First-principles data

crystal & method & high-frequency dielectric constant & real part of the refractive index & optical anisotropy Δn & below-bandgap Fresnel reflectance & electronic dipole polarizability [Å³ per formula unit] & lab value \\
\hline
demicheleite-(Br) (bismuth sulfobromide) & HSE06 hybrid DFT & 7.26 & 2.69 & 0.480 & 0.210 & 13.2 & - \\
tarapacaite (potassium chromate) & HSE06 hybrid DFT & 2.64 & 1.62 & 0.018 & 0.057 & 9.75 & refractive index 1.74 (orthorhombic, at 589 nm, 298 K, anisotropic crystal) \\